We ran LDA on AlB2-type VB2 (space group P6/mmm) (+4.5% shear strain between [0001] and [1-100]) and found that its lowest ω$_{opt}$(Γ) (< 0 if imaginary) is 449.2 cm^-1.
When ZnSrOTe (space group P6$_3$mc) (under biaxial strain of -0.75% in the (10-10) plane) is calculated with PBEsol, the strain energy per atom is 0.708 meV per atom and the mean biaxial stress (tension positive) is -0.670 GPa.
We ran r2SCAN+U on NiMg$_2$O$_3$ (space group C2/m) and found that its B/G is 1.44, its longitudinal sound velocity is 8.66 km/s, its transverse acoustic velocity is 5.21 km/s, its average elastic wave velocity v$_m$ is 5.76 km/s, its T$_{Debye}$ is 817 K and its minimal lattice thermal conductivity (k$_{min}$) is 2.4 W m-1 K-1.
When KSbOSe (space group Cc) is calculated with r2SCAN+rVV10, the Bader volume averaged over K sites is 21.4 Å3, the Bader volume averaged over Sb sites is 25.3 Å3, the Bader volume averaged over O sites is 17.1 Å3 and the Bader volume averaged over Se sites is 39.7 Å3.
We ran BLYP on K2YO6I (space group Fm-3m) and found that its lowest ω$_{opt}$(Γ) (< 0 if imaginary) is 91.03 cm^-1, its average electronic part of the relative permittivity is 3.747, its static refractive index n(0) averaged over directions is 1.936 and its birefringence Δn (n$_e$ − n$_o$) is 0.000.
When a substitutional tin impurity at the tungsten site (Sn$_{W}$) (site 1 of 2) in W$_4$Ta$_3$N$_7$ (space group P-6m2) (8.33% Sn doping) is calculated with HSE06, the DOS near E$_F$ (about ±0.4 eV) is 0.240 states/eV per atom.
We ran r2SCAN+rVV10 on Bi$_{12}$Ni$_4$Sr (space group Im-3) and found that its η$_Q$(Bi) is 0.56, its Bi NQCC (absolute value) is 213 MHz and its highest-frequency Bi NQR line is 34.6 MHz.
We ran WC on InNbO4 (space group Pnc2) (remark: doubtful: it includes the strain energy of another functional's geometry) and found that its formation energy is -2.3 eV atom⁻¹.
We ran r2SCAN+rVV10 on UPbCs$_2$S$_4$ (space group P2/m) and found that its uranium 5f occupation number per atom is 2.9, its centre of gravity of the occupied U 5f states with respect to the top of the valence band is -0.90 eV, its sulfur 3p occupation number per atom is 4.8 and its centre of gravity of the occupied S 3p states with respect to the top of the valence band is -2.73 eV.
When a (10-11)-oriented PdLi$_2$ surface (space group P6/mmm) (outermost layer Li, subsurface Pd) is calculated with r2SCAN, the outward displacement of the outermost Li atoms relative to the slab centre is 0.42 Å.
When antisite sulfur on the lead sublattice (S$_{Pb}$) in galena (lead sulfide) (Δμ at the growth limit of lowest defect ΔH$_f$) is calculated with r2SCAN+rVV10 with HSE06 band edges (remark: further charges may be stable), the E$_f$(q = +2, E$_F$ = E$_{VBM}$) is 1.83 eV, the E$_f$(q = +1, E$_F$ = E$_{VBM}$) is 1.49 eV and the E$_f$(q = 0, E$_F$ = E$_{VBM}$) is 1.36 eV.
When Y2Cu7 (space group R-3m) is calculated with r2SCAN, the Im ε$_{inter}$ at ħω = 3 eV is 8.1 and the Im ε$_{inter}$ at ħω = 5 eV is 6.8.
We ran r2SCAN on SnAu$_4$P$_{10}$ (space group R3m) and found that its average Au vibrational frequency ω$_{av}$ is 72 cm^-1, its average Sn vibrational frequency ω$_{av}$ is 111 cm^-1 and its average P vibrational frequency ω$_{av}$ is 323 cm^-1.
When Ag$_6$MgY (space group C2/m) is calculated with r2SCAN, the spectral width of the indefinite-permittivity range is 0.00 eV and the interband ε$_2$ averaged over 800–2500 nm is 39.
When a substitutional phosphorus impurity at the carbon site (P$_{C}$) in pentacene (C$_{22}$H$_{14}$) (space group P2$_1$) (2a site at x = 0.4, y = 0.46, z = 0.58, in equilibrium with the competing phases the host would decompose into) is calculated with r2SCAN+rVV10 with HSE06 band edges, the formation energy with the Fermi level at midgap is 1.74 eV.
We ran r2SCAN+D3(BJ) on ordered HgBr$_{0.75}$Cl$_{0.75}$I$_{0.5}$ (space group Fmm2) and found that its calculated bandgap is 1.3 eV.
We ran HSE06 on KFr$_4$F$_5$ (space group I4/m) and found that its calculated direct band gap is 6.48 eV, its calculated band gap with SOC is 6.16 eV and its calculated direct band gap with SOC is 6.25 eV.
We ran r2SCAN on KZn2(BO3)Cl2 (space group R32) (at 300 K) and found that its cubic anharmonic force as a percentage of the harmonic force at classical thermal displacements is 18.
We ran r2SCAN on Ga$_7$Co$_3$ (space group Im-3m) and found that its formation energy is -0.1 eV atom⁻¹.
When MnLa$_2$BaSe$_5$ (space group I4/mcm) is calculated with r2SCAN+rVV10, the net magnetic moment μ is 0.0 μB/atom.
We ran r2SCAN+U on CoGaCrO4 (space group P4122) (at 300 K) and found that its lattice thermal conductivity (κ$_l$) along [100] is 25 W m-1 K-1, its lattice thermal conductivity κ$_l$ in the b direction is 25 W m-1 K-1 and its c-axis lattice thermal conductivity is 27 W m-1 K-1.
We ran r2SCAN+SOC on a (0001)-oriented CuAg$_8$ surface (space group R-3) (6.9 Å thick layer) (remark: doubtful) and found that its E$_{vac}$ − E$_F$ is 4.5 eV.
When Al$_2$Ag$_{10}$Sr (space group Fmmm) is calculated with r2SCAN, the silver 4d occupation number per atom is 9.8, the silver 4d band centre (filled states only, Fermi level at zero) is -5.07 eV, the aluminum 3p occupation number per atom is 2.7 and the aluminum 3p band centre (filled states only, Fermi level at zero) is -3.54 eV.
We ran r2SCAN on ULi$_2$Se$_3$ (space group Cmmm) and found that its ΔE$_{hull}$ is 21 meV per atom, its cohesive energy is 4.21 eV atom⁻¹, its ρ is 5.40 g/cc and its formation energy E$_f$ calculated with spin–orbit coupling (SOC) is -1.509 eV atom⁻¹.
We ran HSE06 on ordered Mg$_2$Ge$_{0.5}$Si$_{0.5}$ (space group R-3m) and found that its calculated bandgap is 0.5 eV.
When NiCuZn2 (space group P4/mmm) is calculated with r2SCAN, the mean net atomic charge of Ni from Bader analysis is -0.25 e, the mean net atomic charge of Cu from Bader analysis is -0.14 e and the mean net atomic charge of Zn from Bader analysis is 0.19 e.
When a substitutional cadmium impurity at the bismuth site (Cd$_{Bi}$) (site 2 of 2) in GeBi$_4$Te$_7$ (space group P-3m1) (1-in-12 replacement) is calculated with PET-MAD-S 1.6 (machine-learned potential) (remark: doubtful: it includes the strain energy of another functional's geometry), the substitution energy is -0.1 eV.
When S migration by the vacancy mechanism in HfO2 (space group P21/c) (monoclinic, on O's site, paired with a vacancy of O, charge +2) is calculated with r2SCAN, the migration barrier within the (1 0 0) plane is 2.46 eV and the upper bound to the energy barrier for migration in three dimensions is 2.64 eV.
We ran PBEsol on zirconium germanate (ZrGeO$_4$) (space group I4$_1$/amd) (under biaxial strain of +1% in the (001) plane) and found that its strain energy per atom is 2.423 meV per atom and its mean biaxial stress (tension positive) is 3.242 GPa.
When interstitial hydrogen (H$_{i}$) in LaTlGeSe$_4$ (space group Pbca) is calculated with HSE06, the E(1+/1−) - E$_{VBM}$ is 1.37 eV and the E$_{CBM}$ - E(1+/1−) is 0.62 eV.
When a substitutional osmium impurity at the silicon site (Os$_{Si}$) in a-SiO$_2$ (site-averaged) is calculated with HSE06 (remark: this method failed its lab check; a learned potential made the glass; HSE06 spreads holes too much in silica), the E(2+/1+) - E$_{VBM}$ is 0.61 eV, the E$_{CBM}$ - E(2+/1+) is 6.88 eV, the E(1+/0) - E$_{VBM}$ is 2.73 eV, the E$_{CBM}$ - E(1+/0) is 4.76 eV, the E(0/1−) - E$_{VBM}$ is 4.50 eV and the E$_{CBM}$ - E(0/1−) is 3.00 eV.
We ran r2SCAN on ZnRh$_2$Ta (space group I4/mmm) and found that its real permittivity ε′ at 633 nm is 15 and its imaginary part of the dielectric constant at a wavelength of 633 nm is 22.